Calculated properties

r2SCAN run on EuBi2O4Cl in P4/mmm, at 300 K finished: frequency at 50% cumulative lattice thermal conductivity for 100 nm grains = 74 cm-1, frequency at 90% cumulative lattice thermal conductivity for 100 nm grains = 325 cm-1
PBEsol run on CaYCuGa in F-43m, #216 finished: E_form = -0.33 eV atom⁻¹
r2SCAN run on CaAgF3 in Pnma, #62 finished: atomic volume = 15.1 Å³/atom
HISS+SOC run on CaLaAuZn in F-43m, #216, (110) facet, 10.3 Å thick film finished: theoretical energy band gap = 0.00 eV
r2SCAN run on Y3Ni4P4 in Immm, #71 finished: mean atoms-in-molecules (AIM) basin volume for Y = 14.1 Å^3, mean atoms-in-molecules (AIM) basin volume for Ni = 13.5 Å^3, mean atoms-in-molecules (AIM) basin volume for P = 18.4 Å^3
r2SCAN+rVV10 run on SrCaHf2O6 in Imm2, #44, neutral interstitial oxygen (O_i), 30 atoms per supercell finished: theoretical widest DOS gap near the Fermi level E_F = 4.493 eV, theoretical HOMO-LUMO gap = 4.493 eV
r2SCAN+U run on AgNiO(AsO4) in P-1 (remark: without LO-TO splitting) finished: highest optical phonon frequency at Γ = 840 cm-1
r2SCAN run on Ba4AgSb3O12 in Im-3m, #229 (remark: without LO-TO splitting) finished: highest optical phonon frequency at Γ = 737 cm-1
r2SCAN+D3(BJ) run on ScSBr in C2/m, #12 finished: lowest zone-center optical phonon frequency (negative if imaginary) = 37.92 cm-1
r2SCAN+rVV10 run on rhombohedral Ba2NF (0001)/M'-type GdTaO4 (010) interface finished: work of separation = 1.11 J/m^2, shortest distance across the interface = 2.24 angstrom, interface dipole barrier = -1.28 eV
r2SCAN run on AcNi2Ir3 in P6/mmm, #191 finished: DOS at the Fermi level (SOC included) = 0.82 per eV per atom
r2SCAN+rVV10 run on Y2AsTe in R-3m, #166 finished: ħω_p,a = 4.41 eV, ħω_p,b = 4.41 eV, c-axis plasma frequency = 3.13 eV, maximum plasma frequency over all directions = 4.41 eV
r2SCAN run on L21 Au2MnAl, (100) facet, outermost layer a half layer of MnAl, subsurface 2 Au finished: specific surface energy = 1.25 J/m^2
r2SCAN+U+rVV10 and HSE06 run on NiCo3O8 in R-3m finished: static dielectric constant ε_0 = 11.6
r2SCAN run on CaH2P2O7 (calcium dihydrogen pyrophosphate) in C2/c, #15, calculated at 600 K finished: frequency at which the normalised accumulated lattice thermal conductivity reaches 50% = 55 cm-1, frequency at which the normalised accumulated lattice thermal conductivity reaches 90% = 220 cm-1
r2SCAN+rVV10 run on ZrAt2Cl in Cmcm, #63 finished: nearest-neighbour bond length d(Zr–Cl) = 2.54 angstrom, nearest-neighbour bond length d(Zr–At) = 3.01 angstrom
r2SCAN run on SrScAu in P4/nmm, #129 finished: J_s = 0.081 T, spin polarization at the Fermi level = -15 %
r2SCAN run on Nb8PdGe2Sb4 in I-42m, #121 finished: interband part of Im ε(ω) at a photon energy of 0.5 eV = 52, interband part of Im ε(ω) at a photon energy of 0.75 eV = 31, interband part of Im ε(ω) at a photon energy of 1 eV = 29, interband part of Im ε(ω) at a photon energy of 1.25 eV = 29, interband part of Im ε(ω) at a photon energy of 1.5 eV = 29, interband part of Im ε(ω) at a photon energy of 2 eV = 22
r2SCAN run on Zr2VRh5 in Pbam, #55 finished: zirconium 4d occupation number per atom = 2.9, band center ε_4d − E_F of occupied Zr states = -3.21 eV, vanadium 3d occupation number per atom = 3.7, band center ε_3d − E_F of occupied V states = -2.58 eV, rhodium 4d occupation number per atom = 8.3, band center ε_4d − E_F of occupied Rh states = -2.95 eV
r2SCAN+U run on SrBiMnSbO6 in Pc, #7 finished: stiffness matrix element C11 = 206 GPa, stiffness matrix element C12 = 77.7 GPa, stiffness matrix element C13 = 79.5 GPa, stiffness matrix element C22 = 173 GPa, stiffness matrix element C23 = 88.3 GPa, stiffness matrix element C33 = 163 GPa
r2SCAN+rVV10 run on Fdd2 Ba3P4(100) on Pa-3 ZnSe2(100) finished: shortest distance across the interface = 2.34 angstrom
r2SCAN run on YMoB3 in P2_1/m, #11, (112) facet finished: work function = 3.33 eV
r2SCAN+rVV10 run on BaSnTe3 in C2/m finished: distance to the convex hull = 97 meV/atom, cohesive energy = 3.54 eV atom⁻¹, density = 5.48 g cm⁻³, formation energy with SOC = -0.898 eV atom⁻¹
r2SCAN+rVV10 run on CuFeBr2I2 in P1, #1, -1% equibiaxial strain in (001) finished: atomic volume = 30.9 Å³/atom